DFT results

1. Ag2ScF5 in Immm: CAM-B3LYP calculated band gap 6.71 eV
2. NbTi2SiC4 in P3m1: DFT (PBEsol) calculated band gap 0.00 eV
3. CsTiSe3 in P-1: HSE06 hybrid DFT calculated band gap 1.53 eV
4. weissbergite (TlSbS2) in P-1, on the r2SCAN+rVV10 structure: LC-ωPBE calculated band gap 6.08 eV; vs measured: band gap = 1.42 eV (thermal gap, conductivity vs temperature)
5. K2InGaS4 in C2, (1,1) superlattice: M08-HX calculated band gap 4.95 eV
6. HfMg in P4/nmm: optPBE-vdW calculated band gap 0.00 eV
7. K2ScTlCl6 in R3: r2SCANh calculated band gap 4.71 eV
8. MgCdHg4Te6 in P3m1, +1.5% biaxial (0001) strain at constant perpendicular cell length: HSE06 hybrid DFT calculated band gap 0.34 eV